Calculated properties

| crystal | space group | case | functional | remark | result |
|---|---|---|---|---|---|
| Bi2 O10 S1 Te2 | No. 15 | tellurium monovacancy (VTe) | HSE06 hybrid DFT | further charges may be stable | E(+2/+1) - E_VBM 0.98 eV; E_CBM - E(+2/+1) 3.96 eV; E(+1/0) - E_VBM 1.59 eV; E_CBM - E(+1/0) 3.35 eV; E(0/-4) - E_VBM 2.33 eV; E_CBM - E(0/-4) 2.61 eV |
| Ba1 F4 Zn1 | No. 36 | zinc self-interstitial (Zn_{i}) | DD-RSH-CAM | further charges may be stable | E(+2/0) - E_VBM 8.38 eV; E_CBM - E(+2/0) 2.81 eV |
| Ag2 Cd1 Ge1 Se3 Te1 | No. 8 | cobalt substituting for germanium (CoGe) | DD-RSH-CAM | - | E(-1/-2) - E_VBM 0.55 eV; E_CBM - E(-1/-2) 0.37 eV |
| β-Ga2O3 | C2/m | Al on Ga's site next to S on O's site | r2SCAN meta-GGA | Al_Ga–S_O(+6) can rearrange into a lower defect; Al_Ga–S_O(+6) may not be converged; the host may rearrange around Al_Ga–S_O(+4); the host may rearrange around Al_Ga–S_O(+6) | E(+6/+4) - E_VBM -0.37 eV |
| C1 N2 Zn1 | No. 122 | nitrogen self-interstitial (N_{i}) | HSE06 hybrid DFT | - | E(+1/-1) - E_VBM 2.48 eV; E_CBM - E(+1/-1) 2.44 eV; E(-1/-3) - E_VBM 3.51 eV; E_CBM - E(-1/-3) 1.41 eV |
| ferroelectric orthorhombic HfO2 | - | scandium–strontium complex (ScHf–SrHf) | PBE0 | the host may rearrange around Sc_Hf–Sr_Hf(+2); the host may rearrange around Sc_Hf–Sr_Hf(+1) | E(+2/+1) - E_VBM 0.75 eV |
| α-quartz SiO2 | No. 154 | aluminum–sodium complex (Al_{Si}–Na_{i}) | r2SCAN meta-GGA | - | E(+1/0) - E_VBM -0.05 eV |
| ordered In0.75Ga0.25N | No. 8 | nitrogen-on-indium antisite defect (NIn), site 2a at 0 0 0 | r2SCAN with HSE06 band edges | further charges may be stable | E(+2/+1) - E_VBM 0.98 eV; E_CBM - E(+2/+1) 0.03 eV |